First-principles data

DFT-HSE06 predicts that PbNd6O4(PO4)4 (P-1) has a cell volume of 428.7 Å³, a number of atoms in the cell of 31 and a volume per atom of 13.83 Å³.
DFT-r2SCAN predicts that KFe₂F₆ (Cmmm) has a cell volume (Z = 2) of 252.5 Å³.
HISS predicts that ScAlSi₂ (P-3m1) has a volume of the unit cell (8 atoms) of 141.0 Å³.
DFT-HSE06 predicts that Ba8SnGe7O24 (P1) has a conventional cell volume of 694.8 Å³ and a number of formula units Z of 1.
DFT-r2SCAN gives Zr₂Si₅C₇ (R3m) a unit-cell volume (hexagonal axes) of 503.2 Å³, a number of atoms in the cell of 42 and a volume per atom of 11.98 Å³.
r2SCAN+rVV10 gives OsSbTe (P2₁) a unit cell volume (12 atoms) of 267.6 Å³ and a volume per atom of 22.30 Å³.
r2SCAN+U gives CaMn₂GeN₄ (I-42m) a cell volume (16 atoms) of 187.7 Å³.
DFT-PBEsol predicts that Al3PSb2 (P3m1) has a conventional cell volume (Z = 1) of 156.2 Å³.
DFT-HSE06 gives Ba₃Mg₆Bi₅Sb (P3m1) a conventional cell volume (15 atoms) of 507.6 Å³.
r2SCAN+rVV10 gives stibiocolumbite (NbSbO₄) a unit cell volume (24 atoms) of 320.6 Å³.
rSCAN gives Sr₆Pb₂SO (Fm-3m) a cell volume V (40 atoms) of 1271 Å³.
MACE-MPA-0+D3(BJ) (machine-learned potential) gives Y3GaO6 (Cmc21) a unit cell volume of 537.3 Å³, a number of atoms in the cell of 40 and a volume per atom of 13.43 Å³.
DFT-PBE gives Mg₆Ho₁₄Rh₃Co (Cm) a unit cell volume of 1241 Å³ and a number of formula units Z of 2.
DFT-PBEsol gives Ti8Ni (I4/mmm) a unit-cell volume (Z = 2) of 281.4 Å³.
DFT-PBE predicts that Ti₃Co₅Al₃ (P3m1) has a volume of the conventional unit cell (11 atoms) of 144.1 Å³.
SevenNet-l3i5 (machine-learned potential) gives RbIn₄I₅ (I4/m) a cell volume V of 901.2 Å³, a number of atoms in the cell of 20 and a volume per atom of 45.06 Å³.